Task: estimate the r2SCAN result for MgZr3N4 (No. 139).
Answer: mean phonon frequency (Mg) 298 cm-1, mean phonon frequency (Zr) 204 cm-1 and mean phonon frequency (N) 484 cm-1